First-principles data

Calculations on CaMg₂Ga₆ (space group #191) with DFT (r2SCAN) yield an imaginary dielectric function ε_2 (interband only) at 3 eV of 13 and an imaginary dielectric function ε_2 (interband only) at 5 eV of 4.0. With DFT (r2SCAN), we obtain for Pd₅Se₂ (space group #15) an imaginary dielectric function ε_2 (interband only) at 0.5 eV of 90, an imaginary dielectric function ε_2 (interband only) at 0.75 eV of 56, an imaginary dielectric function ε_2 (interband only) at 1 eV of 40, an imaginary dielectric function ε_2 (interband only) at 1.25 eV of 31, an imaginary dielectric function ε_2 (interband only) at 1.5 eV of 22 and an imaginary dielectric function ε_2 (interband only) at 2 eV of 14. With DFT (r2SCAN), we obtain for HfZrC₂ (space group #166) an imaginary dielectric function ε_2 (interband only) at 3 eV of 10 and an imaginary dielectric function ε_2 (interband only) at 5 eV of 10. Calculations on LaCr2P2 (space group I4/mmm) with DFT (r2SCAN) yield an imaginary dielectric function ε_2 (interband only) at 0.5 eV of 22, an imaginary dielectric function ε_2 (interband only) at 0.75 eV of 21, an imaginary dielectric function ε_2 (interband only) at 1 eV of 22, an imaginary dielectric function ε_2 (interband only) at 1.25 eV of 17, an imaginary dielectric function ε_2 (interband only) at 1.5 eV of 16 and an imaginary dielectric function ε_2 (interband only) at 2 eV of 17. Calculations on PdAgSn₂ (space group #164) with DFT (r2SCAN) yield an imaginary dielectric function ε_2 (interband only) at 3 eV of 5.8 and an imaginary dielectric function ε_2 (interband only) at 5 eV of 4.0. With DFT (r2SCAN), we obtain for YAuZn₃ (space group #63) an imaginary dielectric function ε_2 (interband only) at 3 eV of 8.3 and an imaginary dielectric function ε_2 (interband only) at 5 eV of 6.0. With DFT (r2SCAN), we obtain for La₂Pt₆Si (space group #12) an imaginary dielectric function ε_2 (interband only) at 3 eV of 14 and an imaginary dielectric function ε_2 (interband only) at 5 eV of 9.4. With DFT (r2SCAN), we obtain for CaCu₂Al₂ (space group #139) an imaginary dielectric function ε_2 (interband only) at 3 eV of 6.1 and an imaginary dielectric function ε_2 (interband only) at 5 eV of 5.7. With DFT (r2SCAN), we obtain for LaYIr₄Si₄ (space group #123) an imaginary dielectric function ε_2 (interband only) at 0.5 eV of 35, an imaginary dielectric function ε_2 (interband only) at 0.75 eV of 26, an imaginary dielectric function ε_2 (interband only) at 1 eV of 27, an imaginary dielectric function ε_2 (interband only) at 1.25 eV of 24, an imaginary dielectric function ε_2 (interband only) at 1.5 eV of 15 and an imaginary dielectric function ε_2 (interband only) at 2 eV of 14. With DFT (r2SCAN), we obtain for Zr6NbIn5 (space group Cmmm) an imaginary dielectric function ε_2 (interband only) at 0.5 eV of 69, an imaginary dielectric function ε_2 (interband only) at 0.75 eV of 43, an imaginary dielectric function ε_2 (interband only) at 1 eV of 33, an imaginary dielectric function ε_2 (interband only) at 1.25 eV of 28, an imaginary dielectric function ε_2 (interband only) at 1.5 eV of 26 and an imaginary dielectric function ε_2 (interband only) at 2 eV of 21. With DFT (r2SCAN), we obtain for La₃Pd₃Cu₂ (space group #63) an imaginary dielectric function ε_2 (interband only) at 0.5 eV of 77, an imaginary dielectric function ε_2 (interband only) at 0.75 eV of 53, an imaginary dielectric function ε_2 (interband only) at 1 eV of 42, an imaginary dielectric function ε_2 (interband only) at 1.25 eV of 30, an imaginary dielectric function ε_2 (interband only) at 1.5 eV of 22 and an imaginary dielectric function ε_2 (interband only) at 2 eV of 13. With DFT (r2SCAN), we obtain for Ti₆NbIr₅ (space group #71) an imaginary dielectric function ε_2 (interband only) at 0.5 eV of 48, an imaginary dielectric function ε_2 (interband only) at 0.75 eV of 42, an imaginary dielectric function ε_2 (interband only) at 1 eV of 41, an imaginary dielectric function ε_2 (interband only) at 1.25 eV of 42, an imaginary dielectric function ε_2 (interband only) at 1.5 eV of 39 and an imaginary dielectric function ε_2 (interband only) at 2 eV of 36. With DFT (r2SCAN), we obtain for La₂MgPt₄Sn₃ (space group #115) an imaginary dielectric function ε_2 (interband only) at 3 eV of 8.6 and an imaginary dielectric function ε_2 (interband only) at 5 eV of 7.5. With DFT (r2SCAN), we obtain for Ni₄AlGe (space group #26) an imaginary dielectric function ε_2 (interband only) at 3 eV of 9.1 and an imaginary dielectric function ε_2 (interband only) at 5 eV of 9.9. With DFT (r2SCAN), we obtain for Pt₃AgB (space group #44) an imaginary dielectric function ε_2 (interband only) at 0.5 eV of 12, an imaginary dielectric function ε_2 (interband only) at 0.75 eV of 37, an imaginary dielectric function ε_2 (interband only) at 1 eV of 38, an imaginary dielectric function ε_2 (interband only) at 1.25 eV of 32, an imaginary dielectric function ε_2 (interband only) at 1.5 eV of 27 and an imaginary dielectric function ε_2 (interband only) at 2 eV of 18. With DFT (r2SCAN), we obtain for Zr7Ni3 (space group P63mc) an imaginary dielectric function ε_2 (interband only) at 0.5 eV of 108, an imaginary dielectric function ε_2 (interband only) at 0.75 eV of 73, an imaginary dielectric function ε_2 (interband only) at 1 eV of 46, an imaginary dielectric function ε_2 (interband only) at 1.25 eV of 37, an imaginary dielectric function ε_2 (interband only) at 1.5 eV of 30 and an imaginary dielectric function ε_2 (interband only) at 2 eV of 21. Calculations on Sc₇Al (space group #225) with DFT (r2SCAN) yield an imaginary dielectric function ε_2 (interband only) at 0.5 eV of 91, an imaginary dielectric function ε_2 (interband only) at 0.75 eV of 65, an imaginary dielectric function ε_2 (interband only) at 1 eV of 40, an imaginary dielectric function ε_2 (interband only) at 1.25 eV of 31, an imaginary dielectric function ε_2 (interband only) at 1.5 eV of 22 and an imaginary dielectric function ε_2 (interband only) at 2 eV of 11. Calculations on CaMg5In6 (space group Immm) with DFT (r2SCAN) yield an imaginary dielectric function ε_2 (interband only) at 0.5 eV of 100, an imaginary dielectric function ε_2 (interband only) at 0.75 eV of 46, an imaginary dielectric function ε_2 (interband only) at 1 eV of 35, an imaginary dielectric function ε_2 (interband only) at 1.25 eV of 28, an imaginary dielectric function ε_2 (interband only) at 1.5 eV of 25 and an imaginary dielectric function ε_2 (interband only) at 2 eV of 18. With DFT (r2SCAN), we obtain for Ni2CuSi4 (space group R-3m) an imaginary dielectric function ε_2 (interband only) at 0.5 eV of 21, an imaginary dielectric function ε_2 (interband only) at 0.75 eV of 16, an imaginary dielectric function ε_2 (interband only) at 1 eV of 15, an imaginary dielectric function ε_2 (interband only) at 1.25 eV of 13, an imaginary dielectric function ε_2 (interband only) at 1.5 eV of 13 and an imaginary dielectric function ε_2 (interband only) at 2 eV of 16. Calculations on Sc₂Pd₃Sn (space group #164) with DFT (r2SCAN) yield an imaginary dielectric function ε_2 (interband only) at 3 eV of 8.5 and an imaginary dielectric function ε_2 (interband only) at 5 eV of 14. Calculations on PtAu₂Bi₄ (space group #65) with r2SCAN+rVV10 yield an imaginary dielectric function ε_2 (interband only) at 3 eV of 13 and an imaginary dielectric function ε_2 (interband only) at 5 eV of 7.7. With DFT (r2SCAN), we obtain for AgAu₂Bi (space group #123) an imaginary dielectric function ε_2 (interband only) at 0.5 eV of 62, an imaginary dielectric function ε_2 (interband only) at 0.75 eV of 44, an imaginary dielectric function ε_2 (interband only) at 1 eV of 46, an imaginary dielectric function ε_2 (interband only) at 1.25 eV of 31, an imaginary dielectric function ε_2 (interband only) at 1.5 eV of 22 and an imaginary dielectric function ε_2 (interband only) at 2 eV of 22. With DFT (r2SCAN), we obtain for Sr₂MgPt₃Sn₄ (space group #115) an imaginary dielectric function ε_2 (interband only) at 0.5 eV of 57, an imaginary dielectric function ε_2 (interband only) at 0.75 eV of 32, an imaginary dielectric function ε_2 (interband only) at 1 eV of 20, an imaginary dielectric function ε_2 (interband only) at 1.25 eV of 17, an imaginary dielectric function ε_2 (interband only) at 1.5 eV of 15 and an imaginary dielectric function ε_2 (interband only) at 2 eV of 10. Calculations on Ca₄Pd₂Ag₃ (space group #164) with DFT (r2SCAN) yield an imaginary dielectric function ε_2 (interband only) at 3 eV of 4.8 and an imaginary dielectric function ε_2 (interband only) at 5 eV of 4.1.